Computed values

When MgTeO4 (Cmmm) is calculated with r2SCAN shifted to the HSE06 gap, the a-axis refractive index at 589 nm is 1.96, the RI at 589 nm (along b) is 1.84 and the refractive index n in the crystallographic c direction at λ = 589 nm is 1.96.

We ran r2SCAN+U on Ac2MnFeO6 (actinium manganese iron oxide) (Cmmm, orthorhombic) and found that its nearest-neighbour bond length d(Mn–O) is 1.90 Å, its nearest-neighbour bond length d(Fe–O) is 1.98 Å and its nearest-neighbour bond length d(Ac–O) is 2.78 Å.